Computed values

Formula  Space group  Method  Result
CdAlAsSe  R3m, no. 160  r2SCAN+rVV10  unit-cell volume (hexagonal axes) 300.8 Å³; number of formula units Z 3
LiNbO3-type MgTiO₃  R3c, no. 161  PET-MAD-S 1.6 (machine-learned potential)  unit-cell volume (hexagonal axes, Z = 6) 305.8 Å³
InSc₂N₃  P3̄m1, no. 164  PET-MAD-S 1.6+D3(BJ) (machine-learned potential)  unit-cell volume 69.33 Å³; number of formula units Z 1; volume per atom 11.56 Å³
LaCu5P3  Cmcm  r2SCAN meta-GGA  unit-cell volume 537.1 Å³; number of formula units Z 4
MgBe₃SeTe₃  Amm2, no. 38  MACE-MPA-0 (machine-learned potential)  unit-cell volume (16 atoms) 390.2 Å³
ZrIrPdCu  Pmmm, no. 47  r2SCAN meta-GGA  unit-cell volume 60.84 Å³; number of atoms in the cell 4
Mg₂GaSbN₄  Pmn2₁, no. 31  GGA-PBEsol  unit-cell volume (Z = 2) 205.8 Å³; volume per atom 12.86 Å³
Zn5SeTe4  Imm2  GGA-PBEsol  unit-cell volume 531.8 Å³; number of formula units Z 2; volume per atom 26.59 Å³
Hf₃W₃C₂N₄  P321, no. 150  r2SCAN meta-GGA  unit-cell volume 133.1 Å³; number of formula units Z 1
CoIr  P4/mmm, no. 123  GGA-PBE  unit-cell volume 25.24 Å³; number of atoms in the cell 2; volume per atom 12.62 Å³
KLi₂As  Pmmn, no. 59  PBEsol+D3(BJ)  unit-cell volume (8 atoms) 169.0 Å³; volume per atom 21.12 Å³
Li4SrSb2  R-3m  HSE06+D3  unit-cell volume (hexagonal axes, Z = 3) 443.3 Å³